First-principles data

We ran r2SCAN+rVV10 on ordered CrSe1.5S0.5 in P3m1 and found that its 50 K vibrational entropy is 6.9 J/(mol K), its 100 K vibrational entropy is 25.5 J/(mol K), its 200 K vibrational entropy is 60.6 J/(mol K), its 298 K vibrational entropy is 86.7 J/(mol K), its 600 K vibrational entropy is 136.2 J/(mol K) and its 1000 K vibrational entropy is 174.0 J/(mol K).
When Ca7 Ir2 Ni1 O12 in R32 is calculated with r2SCAN+U, the 50 K vibrational entropy is 24 J/(mol K), the 100 K vibrational entropy is 112 J/(mol K), the 200 K vibrational entropy is 315 J/(mol K), the 298 K vibrational entropy is 480 J/(mol K), the 600 K vibrational entropy is 823 J/(mol K) and the 1000 K vibrational entropy is 1093 J/(mol K).
We ran r²SCAN on Na3 O3 S1 V1 in R3c and found that its 50 K vibrational entropy is 16.0 J/(mol K), its 100 K vibrational entropy is 59.2 J/(mol K), its 200 K vibrational entropy is 141.6 J/(mol K), its 298 K vibrational entropy is 203.2 J/(mol K), its 600 K vibrational entropy is 327.2 J/(mol K) and its 1000 K vibrational entropy is 424.8 J/(mol K).
We ran r2SCAN+rVV10 on Ir1 Sb1 Se4 in C2/m and found that its 50 K vibrational entropy is 21.0 J/(mol K), its 100 K vibrational entropy is 69.0 J/(mol K), its 200 K vibrational entropy is 150.0 J/(mol K), its 298 K vibrational entropy is 205.2 J/(mol K), its 600 K vibrational entropy is 306.6 J/(mol K) and its 1000 K vibrational entropy is 382.2 J/(mol K).
When K2PdP2 in Cmcm is calculated with r2SCAN+rVV10, the 50 K vibrational entropy is 26.0 J/(mol K), the 100 K vibrational entropy is 70.5 J/(mol K), the 200 K vibrational entropy is 137.5 J/(mol K), the 298 K vibrational entropy is 182.0 J/(mol K), the 600 K vibrational entropy is 266.0 J/(mol K) and the 1000 K vibrational entropy is 329.0 J/(mol K).
When Cu4 Na1 O12 Te2 Tl3 in C2/m is calculated with r²SCAN, the 50 K vibrational entropy is 97 J/(mol K), the 100 K vibrational entropy is 216 J/(mol K), the 200 K vibrational entropy is 418 J/(mol K), the 298 K vibrational entropy is 579 J/(mol K), the 600 K vibrational entropy is 920 J/(mol K) and the 1000 K vibrational entropy is 1188 J/(mol K).
We ran r2SCAN+rVV10 on Br6 Na3 Sm1 in R-3 and found that its 50 K vibrational entropy is 91 J/(mol K), its 100 K vibrational entropy is 206 J/(mol K), its 200 K vibrational entropy is 359 J/(mol K), its 298 K vibrational entropy is 454 J/(mol K), its 600 K vibrational entropy is 626 J/(mol K) and its 1000 K vibrational entropy is 753 J/(mol K).
When P2 Pd2 Sr1 in I4/mmm is calculated with r²SCAN, the 50 K vibrational entropy is 23.0 J/(mol K), the 100 K vibrational entropy is 66.5 J/(mol K), the 200 K vibrational entropy is 133.5 J/(mol K), the 298 K vibrational entropy is 178.5 J/(mol K), the 600 K vibrational entropy is 263.0 J/(mol K) and the 1000 K vibrational entropy is 326.0 J/(mol K).
When LaZrSbO6 in P312 is calculated with r²SCAN, the 50 K vibrational entropy is 15.3 J/(mol K), the 100 K vibrational entropy is 50.4 J/(mol K), the 200 K vibrational entropy is 122.4 J/(mol K), the 298 K vibrational entropy is 184.5 J/(mol K), the 600 K vibrational entropy is 320.4 J/(mol K) and the 1000 K vibrational entropy is 430.2 J/(mol K).
When Ta2 Te3 in C2/m is calculated with r2SCAN+rVV10, the 50 K vibrational entropy is 28.0 J/(mol K), the 100 K vibrational entropy is 79.0 J/(mol K), the 200 K vibrational entropy is 153.0 J/(mol K), the 298 K vibrational entropy is 200.0 J/(mol K), the 600 K vibrational entropy is 285.5 J/(mol K) and the 1000 K vibrational entropy is 349.0 J/(mol K).
We ran r2SCAN+rVV10 on Cu1 Sc1 Te2 in R3m and found that its 50 K vibrational entropy is 22.4 J/(mol K), its 100 K vibrational entropy is 62.0 J/(mol K), its 200 K vibrational entropy is 120.0 J/(mol K), its 298 K vibrational entropy is 157.2 J/(mol K), its 600 K vibrational entropy is 225.6 J/(mol K) and its 1000 K vibrational entropy is 276.4 J/(mol K).
When Cs3 O8 Ta1 in I-42m is calculated with r²SCAN, the 50 K vibrational entropy is 71 J/(mol K), the 100 K vibrational entropy is 152 J/(mol K), the 200 K vibrational entropy is 275 J/(mol K), the 298 K vibrational entropy is 364 J/(mol K), the 600 K vibrational entropy is 547 J/(mol K) and the 1000 K vibrational entropy is 694 J/(mol K).
When Ca1 Mg2 Sb2 in P-3m1 is calculated with r2SCAN+rVV10, the 50 K vibrational entropy is 20.0 J/(mol K), the 100 K vibrational entropy is 62.0 J/(mol K), the 200 K vibrational entropy is 130.0 J/(mol K), the 298 K vibrational entropy is 175.5 J/(mol K), the 600 K vibrational entropy is 260.0 J/(mol K) and the 1000 K vibrational entropy is 323.0 J/(mol K).
When Er6Cu16Al7 in Fm-3m is calculated with r²SCAN, the 50 K vibrational entropy is 90 J/(mol K), the 100 K vibrational entropy is 322 J/(mol K), the 200 K vibrational entropy is 705 J/(mol K), the 298 K vibrational entropy is 966 J/(mol K), the 600 K vibrational entropy is 1453 J/(mol K) and the 1000 K vibrational entropy is 1818 J/(mol K).
We ran r²SCAN on B1 Ga1 O4 Pb1 in Pnma and found that its 50 K vibrational entropy is 14.0 J/(mol K), its 100 K vibrational entropy is 40.6 J/(mol K), its 200 K vibrational entropy is 91.7 J/(mol K), its 298 K vibrational entropy is 134.4 J/(mol K), its 600 K vibrational entropy is 230.3 J/(mol K) and its 1000 K vibrational entropy is 312.2 J/(mol K).
When Cr3 Ga1 Hf1 Se8 in R3m is calculated with r²SCAN, the 50 K vibrational entropy is 46 J/(mol K), the 100 K vibrational entropy is 146 J/(mol K), the 200 K vibrational entropy is 317 J/(mol K), the 298 K vibrational entropy is 436 J/(mol K), the 600 K vibrational entropy is 655 J/(mol K) and the 1000 K vibrational entropy is 819 J/(mol K).
When Sn1 Ti3 in Cmcm is calculated with r²SCAN, the 50 K vibrational entropy is 8.4 J/(mol K), the 100 K vibrational entropy is 35.6 J/(mol K), the 200 K vibrational entropy is 87.2 J/(mol K), the 298 K vibrational entropy is 123.2 J/(mol K), the 600 K vibrational entropy is 190.4 J/(mol K) and the 1000 K vibrational entropy is 240.8 J/(mol K).
When SrMg2BiSb in P3m1 is calculated with r2SCAN+rVV10, the 50 K vibrational entropy is 29.5 J/(mol K), the 100 K vibrational entropy is 77.5 J/(mol K), the 200 K vibrational entropy is 148.5 J/(mol K), the 298 K vibrational entropy is 195.0 J/(mol K), the 600 K vibrational entropy is 280.0 J/(mol K) and the 1000 K vibrational entropy is 343.0 J/(mol K).
We ran r²SCAN on Co8Ir in I4/mmm and found that its 50 K vibrational entropy is 13.5 J/(mol K), its 100 K vibrational entropy is 67.5 J/(mol K), its 200 K vibrational entropy is 178.2 J/(mol K), its 298 K vibrational entropy is 258.3 J/(mol K), its 600 K vibrational entropy is 408.6 J/(mol K) and its 1000 K vibrational entropy is 522.0 J/(mol K).
When SrMgIn3 in I-4m2 is calculated with r²SCAN, the 50 K vibrational entropy is 38.5 J/(mol K), the 100 K vibrational entropy is 95.0 J/(mol K), the 200 K vibrational entropy is 170.5 J/(mol K), the 298 K vibrational entropy is 218.0 J/(mol K), the 600 K vibrational entropy is 304.0 J/(mol K) and the 1000 K vibrational entropy is 367.0 J/(mol K).
In the lab, TeO3 (R-3c) shows a standard entropy of 63.48 J/(mol K) (298 K). We ran r²SCAN on TeO3 in R-3c and found that its 50 K vibrational entropy is 2.0 J/(mol K), its 100 K vibrational entropy is 11.2 J/(mol K), its 200 K vibrational entropy is 37.6 J/(mol K), its 298 K vibrational entropy is 62.4 J/(mol K), its 600 K vibrational entropy is 119.6 J/(mol K) and its 1000 K vibrational entropy is 167.6 J/(mol K).
When ordered Hf0.25Zr0.75O2 in I-42m is calculated with r²SCAN, the 50 K vibrational entropy is 3.6 J/(mol K), the 100 K vibrational entropy is 14.1 J/(mol K), the 200 K vibrational entropy is 37.2 J/(mol K), the 298 K vibrational entropy is 57.3 J/(mol K), the 600 K vibrational entropy is 102.0 J/(mol K) and the 1000 K vibrational entropy is 138.3 J/(mol K).
When Bi2FeAlO6 in R3 is calculated with r2SCAN+U, the 50 K vibrational entropy is 22 J/(mol K), the 100 K vibrational entropy is 63 J/(mol K), the 200 K vibrational entropy is 147 J/(mol K), the 298 K vibrational entropy is 219 J/(mol K), the 600 K vibrational entropy is 372 J/(mol K) and the 1000 K vibrational entropy is 494 J/(mol K).
We ran r2SCAN+rVV10 on Br4 C6 Na1 O2 in P21/c and found that its 50 K vibrational entropy is 47 J/(mol K), its 100 K vibrational entropy is 112 J/(mol K), its 200 K vibrational entropy is 214 J/(mol K), its 298 K vibrational entropy is 292 J/(mol K), its 600 K vibrational entropy is 463 J/(mol K) and its 1000 K vibrational entropy is 610 J/(mol K).